First-principles data

| Formula | Space group | Method | Minimum Os–F interatomic distance [angstrom] | Minimum Rb–F interatomic distance [angstrom] |
|---|---|---|---|---|
| rubidium osmium fluoride (Rb$_{6}$OsF$_{12}$) | R$\bar{3}$ | r²SCAN | 1.89 | 2.63 |